Computed values

Formula & Space group & Method & Result \\
\hline
La2CI & P63/mmc & DFT-r2SCAN & root-mean-square Fermi velocity 3.88 10⁵ m/s; ratio of the middle to the lowest plasma frequency 6.2 \\
NiBi6Br & Cm & r2SCAN+rVV10 & root-mean-square Fermi velocity 4.53 10⁵ m/s; lowest plasma frequency of any direction 0.89 eV; resistivity times mean free path 47.6 10⁻¹⁶ Ω m²; resistivity times mean free path, along the best axis 18.7 10⁻¹⁶ Ω m²; resistivity times mean free path, along the worst axis 244.3 10⁻¹⁶ Ω m²; highest plasma frequency 3.56 eV \\
RuIr3B & P3m1 & DFT-r2SCAN & root-mean-square Fermi velocity 6.01 10⁵ m/s \\
Mn2Fe2N & P4/mmm & DFT-r2SCAN & root-mean-square Fermi velocity 3.91 10⁵ m/s; excess of the majority spin's squared plasma frequency over the minority's 0.1 eV² \\
Sr2PbN & Cmcm & DFT-r2SCAN & root-mean-square Fermi velocity 7.93 10⁵ m/s; ratio of the highest to the middle plasma frequency in r2SCAN 2.0 \\
NiP & Pbca & DFT-r2SCAN & root-mean-square Fermi velocity 3.33 10⁵ m/s \\
TiGeSb & P4/nmm & DFT-r2SCAN & root-mean-square Fermi velocity 5.38 10⁵ m/s; ratio of the highest to the lowest plasma frequency 1.99 \\
Ba4Pd3P5 & R3 & DFT-r2SCAN & root-mean-square Fermi velocity 1.70 10⁵ m/s \\
Y3RhAu & R3 & DFT-r2SCAN & root-mean-square Fermi velocity 1.28 10⁵ m/s \\
ThMoB4 & Cmmm & DFT-r2SCAN & root-mean-square Fermi velocity 3.25 10⁵ m/s \\
Ba3Ca2Ge3 & I-42m & DFT-r2SCAN & root-mean-square Fermi velocity 3.73 10⁵ m/s \\
FePdH2 & P-4m2 & DFT-r2SCAN & root-mean-square Fermi velocity 3.65 10⁵ m/s; excess of the majority spin's squared plasma frequency over the minority's 0.0 eV² \\
ScZr2Te & I-4 & DFT-r2SCAN & root-mean-square Fermi velocity 1.59 10⁵ m/s \\
YPdGe2 & Immm & DFT-r2SCAN & root-mean-square Fermi velocity 5.31 10⁵ m/s \\
MnCoGe & Pnma & DFT-r2SCAN & root-mean-square Fermi velocity 5.04 10⁵ m/s; excess of the majority spin's squared plasma frequency over the minority's 7.9 eV² \\
Zr6NiBi2 & P-62m & DFT-r2SCAN & root-mean-square Fermi velocity 3.27 10⁵ m/s; ratio of the highest to the lowest plasma frequency 2.83 \\
VRe2 & P-3m1 & DFT-r2SCAN & root-mean-square Fermi velocity 6.54 10⁵ m/s \\
MoMn2B4 & Immm & DFT-r2SCAN & root-mean-square Fermi velocity 4.67 10⁵ m/s \\
MnRhGe & Pnma & DFT-r2SCAN & root-mean-square Fermi velocity 4.60 10⁵ m/s; excess of the majority spin's squared plasma frequency over the minority's 5.0 eV² \\
TaRh2B2 & Imm2 & DFT-r2SCAN & root-mean-square Fermi velocity 3.64 10⁵ m/s \\